## CoFePtV [Pmmm, No. 47]
r2SCAN results
remark: doubtful
cell volume (4 atoms): 51.32 Å³

## AlSn [P3m1, No. 156]
r2SCAN results
unit cell volume: 89.35 Å³
number of formula units Z: 2

## BaO<sub>6</sub>PbSnTi [P4/nmm, No. 129]
SevenNet-l3i5+D3(BJ) (machine-learned potential) results
volume of the conventional unit cell: 267.1 Å³
number of formula units Z: 2
volume per atom: 13.35 Å³

## Ag<sub>2</sub>Ni<sub>5</sub> [I4/mmm, No. 139]
r2SCAN+rVV10 results
volume of the unit cell (Z = 2): 171.9 Å³

## MoCr4Ga [F-43m]
PBEsol results
conventional cell volume (Z = 4): 298.4 Å³

## BrOSr [C2/m, No. 12]
rVV10 results
cell volume: 296.5 Å³
number of formula units Z: 4

## MnPt3O8 [C2/m]
MACE-MPA-0 (machine-learned potential) results
volume of the unit cell: 267.5 Å³
number of formula units Z: 2

## AlCd<sub>2</sub>LiMg<sub>2</sub>Te<sub>6</sub> [C2, No. 5]
HSE06+D3 results
cell volume (24 atoms): 745.9 Å³

## gallium oxide hydroxide [P6<sub>3</sub>mc, No. 186]
r2SCAN+rVV10 results
cell volume V: 70.40 Å³
number of formula units Z: 2

## elemental selenium [R-3, No. 148]
r2SCAN+rVV10 results
unit-cell volume (hexagonal axes): 489.2 Å³
number of atoms in the cell: 18
volume per atom: 27.18 Å³

## SrIrIn [Pnma]
r2SCAN+rVV10 results
volume of the unit cell (Z = 4): 280.9 Å³

## Ga2S2Se [Imm2]
r2SCAN results
unit cell volume: 229.3 Å³
number of formula units Z: 2

## Cl<sub>6</sub>MgMn<sub>2</sub> [C2/m, No. 12]
vdW-DF2 results
remark: not the ground state
cell volume (18 atoms): 430.7 Å³

## Fe<sub>4</sub>GeHf<sub>5</sub> [P4/mmm, No. 123]
PET-OMat-S (machine-learned potential) results
conventional cell volume: 161.4 Å³
number of atoms in the cell: 10

## B<sub>2</sub>H<sub>7</sub>K [P2<sub>1</sub>2<sub>1</sub>2, No. 18]
PBE results
cell volume V (Z = 2): 232.4 Å³

## iron diantimonide [Fmmm, No. 69]
PBE results
remark: not the ground state
conventional cell volume (Z = 8): 488.1 Å³
volume per atom: 20.34 Å³

## Co<sub>2</sub>CuRu [Cm, No. 8]
PBE results
cell volume V: 96.20 Å³
number of formula units Z: 2
volume per atom: 12.03 Å³

## FePdAu [C2/m]
r2SCAN results
cell volume V: 182.2 Å³
number of formula units Z: 4

## Rb17BaMg9OF35 [I4mm]
r2SCAN+rVV10 results
volume of the unit cell (126 atoms): 1996 Å³

## B2 BePd
PBEsol results
volume of the unit cell: 21.90 Å³
number of formula units Z: 1

## YO3 [Cmcm]
MACE-MPA-0 (machine-learned potential) results
cell volume V (Z = 4): 190.1 Å³
volume per atom: 11.88 Å³

## Cu<sub>2</sub>KS<sub>2</sub> [Pnnm, No. 58]
rev-vdW-DF2 results
unit cell volume (10 atoms): 198.4 Å³

## N<sub>7</sub>Ti<sub>6</sub>Zr [R-3m, No. 166]
GFN1-xTB (tight binding) results
volume of the unit cell (hexagonal axes, Z = 3): 387.4 Å³

## CoTi<sub>3</sub>Zn<sub>2</sub> [P4/mmm, No. 123]
r2SCAN results
cell volume: 86.58 Å³
number of atoms in the cell: 6